Within HSE06, as a correction to r²SCAN+rVV10, chalcopyrite MgGeAs₂(110) is found to have a surface IP (HSE06, most stable facet) of 5.35 eV and a surface HSE06 electron affinity of 3.57 eV.